* MgTaRuAu (F-43m): MACE-MPA-0 (machine-learned potential) volume of the conventional unit cell 263.1 Å³, number of atoms in the cell 16
* Ca2ZnSi (Fm-3m): HSE06 cell volume V (16 atoms) 382.7 Å³
* monoclinic HfTaO₄ (P2₁/c, monoclinic): PBEsol unit-cell volume 144.5 Å³, number of atoms in the cell 12
* trigonal TiSiC₂ (P3m1, trigonal): MACE-MPA-0 (machine-learned potential) cell volume V 142.2 Å³, number of formula units Z 3, volume per atom 11.85 Å³
* hexagonal HfZrW₂Si₂ (P6̄2m, hexagonal): PBE conventional cell volume (18 atoms) 301.4 Å³
* monoclinic AlGaS₃ (Cc, monoclinic): PBEsol unit cell volume 426.3 Å³, number of atoms in the cell 20, volume per atom 21.31 Å³
* tetragonal YB₄ (P4/mbm, tetragonal): r2SCAN volume of the conventional unit cell (Z = 4) 202.8 Å³
* orthorhombic CoNiAs₂ (Pnnm, orthorhombic): CHGNet 0.3.0 (machine-learned potential) cell volume V 113.2 Å³, number of atoms in the cell 8
* orthorhombic Mn₂Ir (Cmcm, orthorhombic): r2SCAN unit cell volume (12 atoms) 165.8 Å³
* tetragonal Ca₄Ir₄Ga₂SiGe (I4mm, tetragonal): GAM volume of the unit cell (24 atoms) 508.2 Å³, volume per atom 21.17 Å³
* hexagonal LaCl₃ (P6₃/m, hexagonal): r²SCAN+rVV10 cell volume (Z = 2) 210.7 Å³
* Sr3InAs3 (Cm): r2SCAN conventional cell volume 839.7 Å³, number of formula units Z 4, volume per atom 29.99 Å³
* tetragonal Sc₅GaS₄ (I4/m, tetragonal): r2SCAN cell volume V (20 atoms) 367.8 Å³
* orthorhombic La₄Pt₂CuAg₅ (Fmm2, orthorhombic): BEEF-vdW volume of the conventional unit cell (Z = 4) 1182 Å³
* Ni4GeSi (P4/mmm): PBEsol volume of the conventional unit cell 75.36 Å³, number of formula units Z 1
* hexagonal HfN (P6₃/mmc, hexagonal): r2SCAN unit cell volume 46.46 Å³, number of formula units Z 2, volume per atom 11.61 Å³
* tetragonal MgGeAs₂ (I4̄2d, tetragonal): PBE volume of the conventional unit cell 408.7 Å³, number of atoms in the cell 16
* hexagonal AgZnSi (P6̄m2, hexagonal): PET-MAD-S 1.6 (machine-learned potential) unit cell volume 147.7 Å³, number of formula units Z 3
* monoclinic LiCrGe₂O₆ (C2/c, monoclinic): HSE06 unit-cell volume 446.5 Å³, number of atoms in the cell 40, volume per atom 11.16 Å³
* tetragonal ScTaC₂ (I4₁/amd, tetragonal): r2SCAN volume of the conventional unit cell 185.6 Å³, number of formula units Z 4
* trigonal Lu₃Cu₃SeS₅ (P31m, trigonal): PBEsol unit cell volume (Z = 1) 230.6 Å³
* TiO₂ (anatase): GFN1-xTB (tight binding) cell volume (12 atoms) 122.1 Å³, volume per atom 10.17 Å³
* orthorhombic CaTaO₂N (P2₁2₁2₁, orthorhombic): HSE06+D3 unit cell volume (Z = 4) 238.4 Å³
* 2H-SnS₂ (P3̄m1, trigonal): r²SCAN+rVV10 unit cell volume (3 atoms) 69.11 Å³
* CsRbSnF6 (P3m1): PBEsol cell volume (Z = 1) 162.8 Å³, volume per atom 18.09 Å³
* Si4SnGe3 (Pm): PBEsol unit cell volume 186.7 Å³, number of formula units Z 1
* alpha-AgCuPO₄: r2SCAN unit cell volume 327.6 Å³, number of atoms in the cell 28
* trigonal Cr₂Si (P31m, trigonal): r2SCAN unit cell volume (57 atoms) 730.2 Å³
* monoclinic Ag₂TeS₃ (Cc, monoclinic): PBEsol unit cell volume 524.4 Å³, number of formula units Z 4
* rhombohedral PbCdTe₂ (R3m, rhombohedral): PET-OMat-S+D3(BJ) (machine-learned potential) conventional cell volume (hexagonal axes, Z = 3) 451.0 Å³
* monoclinic MgCo₅O₆ (Cm, monoclinic): PBE conventional cell volume 284.8 Å³, number of formula units Z 2
* hexagonal NiZr₂NbTe₆ (P6₃22, hexagonal): LDA conventional cell volume 467.2 Å³, number of atoms in the cell 20